First-principles data

compound  space group  theory  CBM effective mass [m_e]
BaSr2Mg3O6  C2  WC  0.38